Simulation summary

crystal; symmetry; theory; bulk modulus B [GPa]
InAgF6; R-3, no. 148; r²SCAN; 32